{"compound": "LaYPtZn", "space_group": "Amm2", "method": "r²SCAN", "DOS at E_F with SOC [per eV per atom]": 0.88, "cohesive energy per atom with spin-orbit coupling (SOC) [eV atom⁻¹]": 4.42}
{"compound": "PtSnTe", "space_group": "Pca21", "method": "r2SCAN+rVV10", "formation enthalpy [eV atom⁻¹]": -0.58}
{"compound": "Mg2Cd3AgCu2", "space_group": "C222", "method": "MS-B86bl", "density of states N(E) averaged over approximately E_F ± 0.2 eV [states/eV per atom]": 0.222}
{"compound": "WCuBa2O6", "space_group": "I4/mmm", "method": "r²SCAN", "root-mean-square displacement of Ba along one axis at 298 K [angstrom]": 0.081, "root-mean-square displacement of Cu along one axis at 298 K [angstrom]": 0.075, "root-mean-square displacement of W along one axis at 298 K [angstrom]": 0.058, "root-mean-square displacement of O along one axis at 298 K [angstrom]": 0.089}
{"compound": "Rh3LaSi2", "space_group": "P6/mmm", "system": "conduction electrons", "method": "r2SCAN + spin-orbit coupling", "remark": "The undoped crystal's own electrons and holes change the coefficient by 10 μV/K or more up to 10²¹ per cm³ at 300 K, up to 10²¹ at 600 K and up to 10²¹ at 900 K, and the second set's often at heavier doping and lower temperature too. Those values, of which some even have their sign reversed, hang on the overlap, and on giving electrons and holes the same relaxation time", "maximum power factor divided by relaxation time at 300 K [×10¹⁰ W/(m K² s)]": 0.24, "maximum power factor divided by relaxation time at 600 K [×10¹⁰ W/(m K² s)]": 0.49, "maximum power factor divided by relaxation time at 900 K [×10¹⁰ W/(m K² s)]": 1.1}
{"compound": "Fe2MnI8", "space_group": "C2/m", "method": "r2SCAN+U+rVV10", "mean Bader effective charge Q_B of Mn [e]": 1.21, "mean Bader effective charge Q_B of Fe [e]": 1.13, "mean Bader effective charge Q_B of I [e]": -0.43}
{"compound": "La2SrO4", "space_group": "Cmce", "system": "gap: G0W0, wavelength: 193, period: 100, width: 30, height: 150", "method": "r2SCAN with the gap of G0W0 from r2SCAN, with independent particles", "193 nm refractive index (RI) of the film": 2.54, "film extinction coefficient at 193 nm": 0.20}
{"compound": "Pb3Cs4Cl10", "space_group": "I4/mmm", "method": "r2SCAN+rVV10 shifted to the HSE06 gap", "direct optical absorption onset E_onset at 1 μm⁻¹ [eV]": 2.96, "calculated offset of the absorption onset above the band gap [eV]": 0.00, "direct optical absorption onset E_onset at 10 μm⁻¹ [eV]": 3.72, "absorption coefficient at 589 nm from direct transitions [per μm]": 0.00, "ideal solar cell efficiency for a 0.5 μm thick absorber with direct absorption only [%]": 4.9}
{"compound": "Sn2InAu9", "space_group": "P-6m2", "method": "r²SCAN", "density of states N(E) averaged over approximately E_F ± 0.4 eV [states/eV per atom]": 0.319}
{"compound": "Co5Zn3", "space_group": "Cmmm", "method": "r²SCAN", "mean Bader effective charge Q_B of Co [e]": -0.04, "mean Bader effective charge Q_B of Zn [e]": 0.06}
{"compound": "cubic SnBaO3", "space_group": "Pm-3m", "system": "N_O center", "method": "r2SCAN with HSE06 band edges", "300 K emission peak width (FWHM) for capture of a VBM hole by the -1 charge state [eV]": 0.56}
{"compound": "ZrW3S6Te2", "space_group": "Imm2", "method": "mBEEF", "density of states N(E) averaged over approximately E_F ± 0.4 eV [states/eV per atom]": 0.379}
{"compound": "Ga2Mn3Ho3Si", "space_group": "P-62m", "method": "r²SCAN", "mean Bader effective charge Q_B of Ho [e]": 1.45, "mean Bader effective charge Q_B of Mn [e]": 0.10, "mean Bader effective charge Q_B of Ga [e]": -1.57, "mean Bader effective charge Q_B of Si [e]": -1.52}
{"compound": "B3 BeS", "system": "ε_biax = +1.5% in the (110) plane", "method": "SevenNet-0+D3(BJ) (machine-learned potential)", "mean atomic volume [A^3/atom]": 14.3}
{"compound": "VK6P4", "space_group": "P63mc", "method": "HSE06", "calculated E_g (one spin channel) [eV]": 1.70}
{"compound": "PtBaF6", "space_group": "R-3m", "method": "r²SCAN", "m_e* in the ab plane [m₀]": 3.3, "electron m* (∥ c) [m₀]": 1.9}
{"compound": "ZrGeO4", "space_group": "Cmmm", "method": "PBEsol", "electron effective mass m* [m₀]": 0.37}
{"compound": "MoLiN2", "space_group": "R3m", "method": "r²SCAN", "mean atomic volume [A^3/atom]": 9.6}
{"compound": "Ti2Rb2O5", "space_group": "C2/m", "method": "the study of doping limits (r2SCAN, against HSE06's band edges)", "n-type Fermi-level limit below E_C [eV]": -0.07, "p-type pinning level E_pin − E_VBM [eV]": 1.08}
{"compound": "Ti", "space_group": "P6/mmm", "method": "r²SCAN", "average band velocity magnitude at E_F [10⁵ m/s]": 2.153}
{"compound": "α-FeP4", "system": "N_P center, at (0.35, 0.11, 0.15) on a 4e lattice site", "method": "r2SCAN with HSE06 band edges", "E(0/+1) - E_VBM [eV]": 0.58, "donor ionization energy (0/+1) [eV]": 1.46, "acceptor ionization energy (-1/0) [eV]": 1.71, "E_CBM - E(-1/0) [eV]": 0.34}
{"compound": "Au6MgLi5", "space_group": "P2/m", "method": "r²SCAN", "DOS at E_F with SOC [per eV per atom]": 0.24}
{"compound": "Cr2MgPbO8", "space_group": "P-3m1", "method": "r²SCAN", "effective mass of holes in the a–b plane [m₀]": 1.6, "hole mass parallel to the c-axis [m₀]": 15}
{"compound": "BiCa4AsBr2", "space_group": "P2/m", "method": "r2SCAN+rVV10", "electron effective mass m* [m₀]": 0.42}
{"compound": "CrTlO4Br", "space_group": "C2/m", "method": "r2SCAN shifted to the HSE06 gap", "calculated offset of the absorption onset above the band gap [eV]": 0.12, "direct optical absorption onset E_onset at 10 μm⁻¹ [eV]": 3.14, "absorption coefficient at 589 nm from direct transitions [per μm]": 0.00, "ideal solar cell efficiency for a 0.5 μm thick absorber with direct absorption only [%]": 8.5}
{"compound": "Zn3Rh4La2", "space_group": "Cmce", "method": "r²SCAN", "reflectance at 450 nm [%]": 53, "reflectance at 550 nm [%]": 55, "reflectance at 633 nm [%]": 55, "reflectance at 650 nm [%]": 55}
{"compound": "CoAgF4", "space_group": "P-1", "method": "r2SCAN+U", "Co–F nearest-neighbor distance [angstrom]": 1.80, "Ag–F nearest-neighbor distance [angstrom]": 2.27}
{"compound": "C14H12N2O6Zn", "space_group": "C2/c", "method": "r2SCAN+rVV10", "average QTAIM atomic volume of N [Å^3]": 13.6, "average QTAIM atomic volume of H [Å^3]": 4.4, "average QTAIM atomic volume of Zn [Å^3]": 10.4, "average QTAIM atomic volume of C [Å^3]": 9.8, "average QTAIM atomic volume of O [Å^3]": 15.5}
{"compound": "hexagonal BaTiO3", "space_group": "P63/mmc", "method": "DD-RSH-CAM with spin-orbit coupling", "calculated minimum direct energy gap less the fundamental gap with the dielectric-dependent range-separated hybrid DD-RSH-CAM [eV]": 0.00}
{"compound": "InZrY2", "space_group": "P4/mmm", "method": "r²SCAN", "real permittivity ε′ at 633 nm": -4.5, "imaginary relative permittivity (2nk) at 633 nm": 18}
{"compound": "Al2Cu3", "space_group": "R-3m", "method": "r²SCAN", "formation enthalpy [eV atom⁻¹]": -0.20, "experiment": "Al2Cu3 (phase not stated): formation enthalpy = -26.2 kcal/mol (298 K)"}
{"compound": "Ga3Pd5", "space_group": "Pbam", "method": "r²SCAN", "bulk modulus B [GPa]": 162}